Simulation summary

According to r2SCAN, tetragonal Cs1 Ge2 Ir2 (space group #139) has a net magnetic moment per formula unit of 0.00 μB.